With r2SCAN, we obtain for V5W4 (#164) a cell volume of 129.0 Å³ and a number of formula units Z of 1. With r2SCAN, we obtain for Fe6GaSb3 (#176) a cell volume of 341.8 Å³ and a number of atoms in the cell of 20.